First-principles data

Ba3 O9 Sn2 V1 [C2/m] | HSE | maximum magnitude of the atomic-sphere moment μ(V) 0.80 Bohr magnetons
Mg1 O6 Ta1 Te1 [P-31c] | HSE | maximum magnitude of the atomic-sphere moment μ(Te) 0.14 Bohr magnetons
Br8 Cr1 Na3 Rb3 [C2/m] | HSE | maximum magnitude of the atomic-sphere moment μ(Cr) 3.61 Bohr magnetons
Al1 Mn3 O8 Rb1 [Cm] | HSE | maximum magnitude of the atomic-sphere moment μ(Mn) 2.63 Bohr magnetons
As1 Cu1 Fe1 O6 [C2/c] | HSE | maximum magnitude of the atomic-sphere moment μ(Fe) 2.60 Bohr magnetons | maximum magnitude of the atomic-sphere moment μ(Cu) 0.79 Bohr magnetons
Co3 O16 P4 Sb1 [Pm] | HSE | maximum magnitude of the atomic-sphere moment μ(Co) 3.06 Bohr magnetons | maximum magnitude of the atomic-sphere moment μ(O) 0.15 Bohr magnetons
Cs2 F7 K1 V2 [I4/mmm] | HSE | maximum magnitude of the atomic-sphere moment μ(V) 2.26 Bohr magnetons
K3NaCd2F9 [P-3m1] | HSE | maximum magnitude of the atomic-sphere moment μ(Cd) 0.12 Bohr magnetons | maximum magnitude of the atomic-sphere moment μ(F) 0.11 Bohr magnetons
Mg2 Ni1 O6 Sb1 [P2_1/m] | HSE | maximum magnitude of the atomic-sphere moment μ(Ni) 0.98 Bohr magnetons
Co1 F11 Sn2 [Ibam] | HSE | maximum magnitude of the atomic-sphere moment μ(Co) 3.18 Bohr magnetons | maximum magnitude of the atomic-sphere moment μ(F) 0.12 Bohr magnetons
Fe3(SO4)4·2H2O [P2_1/c] | HSE | maximum magnitude of the atomic-sphere moment μ(Fe) 4.09 Bohr magnetons
Cu8 O17 Sr8 [C2/m] | HSE | maximum magnitude of the atomic-sphere moment μ(Cu) 0.72 Bohr magnetons | maximum magnitude of the atomic-sphere moment μ(O) 0.35 Bohr magnetons
Ge2 K1 O9 V3 [P6_3/mmc] | HSE | maximum magnitude of the atomic-sphere moment μ(V) 1.50 Bohr magnetons
Li4ScCrO6 [C2] | HSE | maximum magnitude of the atomic-sphere moment μ(Cr) 0.90 Bohr magnetons
O7 Rh2 Sr3 [Ccce] | HSE | maximum magnitude of the atomic-sphere moment μ(Rh) 0.56 Bohr magnetons | maximum magnitude of the atomic-sphere moment μ(O) 0.13 Bohr magnetons
Br6 Cl2 Fe2 Hg1 [P-3] | HSE | maximum magnitude of the atomic-sphere moment μ(Fe) 3.84 Bohr magnetons | maximum magnitude of the atomic-sphere moment μ(Cl) 0.20 Bohr magnetons | maximum magnitude of the atomic-sphere moment μ(Br) 0.11 Bohr magnetons
Na1 Ni1 O4 Pd1 [Imma] | HSE | maximum magnitude of the atomic-sphere moment μ(Ni) 0.93 Bohr magnetons
Mg3CoO4 [Cmmm] | HSE | maximum magnitude of the atomic-sphere moment μ(Co) 2.63 Bohr magnetons
Cs1 Mn1 O8 P2 [C2/m] | HSE | maximum magnitude of the atomic-sphere moment μ(Mn) 2.59 Bohr magnetons | maximum magnitude of the atomic-sphere moment μ(O) 0.19 Bohr magnetons
Ge1 La6 N4 [Cmcm] | HSE | maximum magnitude of the atomic-sphere moment μ(La) 0.10 Bohr magnetons
Br6 Ga2 U1 [P2_1/c] | HSE | maximum magnitude of the atomic-sphere moment μ(U) 1.94 Bohr magnetons
Tl2NpO2Cl4 [C2/m] | HSE | maximum magnitude of the atomic-sphere moment μ(Np) 0.81 Bohr magnetons
Ca1 Ni1 O4 Pt1 [Imma] | HSE | maximum magnitude of the atomic-sphere moment μ(Ni) 1.71 Bohr magnetons
C1 Li2 Mn1 O7 S1 [P2_1/m] | HSE | maximum magnitude of the atomic-sphere moment μ(Mn) 4.24 Bohr magnetons
Cs1 Ni1 O8 Os2 [P-1] | HSE | maximum magnitude of the atomic-sphere moment μ(Ni) 1.64 Bohr magnetons | maximum magnitude of the atomic-sphere moment μ(Os) 0.49 Bohr magnetons | maximum magnitude of the atomic-sphere moment μ(O) 0.14 Bohr magnetons
Ac2 Cu1 Ga1 O6 [P4/mmm] | HSE | maximum magnitude of the atomic-sphere moment μ(Cu) 0.99 Bohr magnetons
Br3 Cs1 Ti1 [C2/m] | HSE | maximum magnitude of the atomic-sphere moment μ(Ti) 1.66 Bohr magnetons
Cs1 O8 Ti1 W2 [C2/m] | HSE | maximum magnitude of the atomic-sphere moment μ(Ti) 0.68 Bohr magnetons
Cd1 Li1 Np2 O8 [C2/m] | HSE | maximum magnitude of the atomic-sphere moment μ(Np) 0.89 Bohr magnetons
Co3 O14 P4 Pb1 [P2_1/c] | HSE | maximum magnitude of the atomic-sphere moment μ(Co) 2.66 Bohr magnetons
iridium tetrafluoride (IrF4) [Cmce] | HSE | maximum magnitude of the atomic-sphere moment μ(Ir) 0.47 Bohr magnetons | maximum magnitude of the atomic-sphere moment μ(F) 0.13 Bohr magnetons
Br2 F2 Ir1 [Cmmm] | HSE | maximum magnitude of the atomic-sphere moment μ(Ir) 0.41 Bohr magnetons